monoclinic Fe₆CN₂ (C2/m, monoclinic); DFT-r2SCAN; rms group velocity of electrons at the Fermi energy 2.26 10⁵ m/s; ω_p²(majority spin) − ω_p²(minority spin) -0.8 eV²
Ga4AlAs5 (Cm); DFT-r2SCAN; CBM effective mass 0.06 mₑ
cubic WPtGe₂ (Fm-3m, cubic); DFT-PBE; calculated energy gap 0.00 eV
rhombohedral ordered GeTe₀.₇₅S₀.₂₅ (R3m, rhombohedral); DFT-HSE06; calculated min. direct gap 0.46 eV; calculated density 5.46 g/cm³
MgFeMo2O8 (C2/m); r2SCAN+U (remark: the magnetic order is undecided); highest magnetic moment on any atom 3.46 μ_B; μ_0M_s 0.29 T
orthorhombic perovskite NaSbO₃, temperature: 300; Boltzmann equation in PET-MAD, on a structure that the potential relaxed and DFT didn't; direction-averaged lattice thermal conductivity at 300 K from the phonon BTE with a machine-learning interatomic potential 8.26 W/m-K; κL along the highest-κL direction (BTE, MLIP, 300 K) 8.87 W/m-K; lowest directional lattice thermal conductivity at 300 K from the Boltzmann transport equation with a machine-learning interatomic potential 7.73 W/m-K; highest-to-lowest directional ratio of lattice thermal conductivity κl at 300 K obtained by solving the BTE with a machine learning potential (MLP) 1.15; average isotopically pure lattice thermal conductivity at 300 K (BTE, machine-learning potential) 8.28 W/m-K; MLIP-BTE average phonon linewidth normalized by frequency at 300 K 1.5 %
SrO2 (I4/mmm); r2SCAN+rVV10; calculated density 4.83 g/cm³; cohesive energy (E_coh) 4.71 eV per atom; vs observed: density = 4.78 g/cm³
orthorhombic K₃PtH₆ (Cmmm, orthorhombic); DFT-r2SCAN; cell volume per atom 16.0 Å^3/atom